Computed values

Ni2TaAl [Fm-3m] / PBEsol / unit cell volume 207.5 Å³ / number of atoms in the cell 16 / volume per atom 12.97 Å³
Cr1 Mn1 O4 Rb2 [#7] / r2SCAN / unit cell volume (Z = 2) 277.6 Å³
chalcopyrite magnesium silicon arsenide / HSE06 / unit cell volume 373.2 Å³ / number of formula units Z 4 / volume per atom 23.32 Å³
C3 Nb1 Si2 [#156] / r2SCAN+rVV10 / unit cell volume (Z = 1) 65.34 Å³